Pd4ScLi3 [Im-3m]
functional: GGA-PBEsol
mean linear thermal expansion coefficient at 300 K: 16.31 10⁻⁶/K
mean Grüneisen parameter at 300 K: 1.792
heat capacity at constant pressure at 300 K: 182.72 J/(mol K)
entropy at 298.15 K: 239.84 J/(mol K)